First-principles data

Compound, Space group, Functional, Remark, Result
Ba2CoNbO6, P4/mmm, DFT-PBE, another spin order may be lower, total spin moment 3.04 μB/formula unit
FePdNi4, C2/m, PBEsol+SOC, -, total magnetic moment per formula unit 5.55 μB
TlCdVO4, Cc, DFT (r2SCAN), -, net moment 0.00 μB per formula unit
Li3TlCl6, C2, r2SCAN+rVV10, -, net moment per formula unit 0.00 μB
B2 RuGa, -, rVV10, -, net magnetic moment 0.00 μB per formula unit
BaIn(AsO4)2, C2/m, DFT (r2SCAN), -, magnetic moment 1.00 μB per formula unit
TiSeS, P3m1, r2SCAN+rVV10, -, net magnetic moment per formula unit 0.00 μB
Zn15CoW8O32, P1, r2SCAN+U, the magnetic order is undecided, net magnetic moment per formula unit 3.00 μB
Co5Ni4Ag3, Cm, DFT-PBEsol, another spin order may be lower, net magnetic moment per formula unit 10.66 μB
CrMoO6, P21/m, r2SCAN+U+rVV10, -, net magnetic moment per formula unit 0.00 μB
MgNbFe2, Fm-3m, hybrid DFT (HSE06), another spin order may be lower, magnetic moment 5.0 μB per formula unit
MgMn6AlGa2As3, P-6m2, DFT-PBE, another spin order may be lower, magnetic moment 12.53 μB/formula unit
RuCo4Ni3, Pmm2, DFT-PBEsol, another spin order may be lower, magnetic moment 7.21 μB/formula unit
Ag2GaAlSe4, I-4, DFT (r2SCAN), -, net moment per formula unit 0.00 μB
LiCoPdF6, R3, r2SCAN+U, -, net magnetic moment 2.00 μB/formula unit
Sr3In2N4, Pnna, hybrid DFT (HSE06), -, net magnetic moment 0.00 μB/formula unit
Ru2Ge3, I4/mmm, DFT (r2SCAN), another spin order may be lower, net moment per formula unit 1.30 μB
Re3S3SeTe2, Cm, HSE06+D3(BJ), another spin order may be lower, magnetic moment 1.00 μB per formula unit
rhombohedral BiAlO3, R3c, DFT (r2SCAN), -, net moment per formula unit 0.00 μB
YMoB4, Pbam, DFT (r2SCAN), -, magnetic moment 0.00 μB/formula unit
Ba2Cu2Cr2Te5S, Pm, DFT-PBEsol, another spin order may be lower, net moment 5.95 μB/formula unit
Cd9Te8Cl2, C2, r2SCAN+rVV10, -, magnetic moment per formula unit 0.00 μB
MnHfO4(AsO4), P21/m, r2SCAN+rVV10, -, magnetic moment 0.00 μB/formula unit
BeFe2Si, P4/mmm, DFT (LDA), other calculations of this phase find no net moment, magnetic moment per formula unit 0.82 μB
UPb3, P4/mmm, WC, -, magnetic moment per formula unit 0.00 μB
Mn4Se3S2, C2/m, DFT (r2SCAN), -, magnetic moment 0.00 μB per formula unit
nickel(II) pyrophosphate, C2/m, sX-LDA, not the ground state, total spin moment 4.00 μB per formula unit
LiSnSb, F-43m, DFT-PBEsol, -, net moment 0.00 μB per formula unit
Ca2Mn3O8, C2/m, TPSS, -, magnetic moment per formula unit 9.00 μB
CsCo2S2, I4/mmm, DFT (r2SCAN), the magnetic order is undecided, net magnetic moment 0.00 μB per formula unit
Mo3Fe3GaGe, Pm, DFT-PBEsol, another spin order may be lower, magnetic moment per formula unit 6.18 μB
STGS, P321, r2SCANh, -, magnetic moment 0.00 μB per formula unit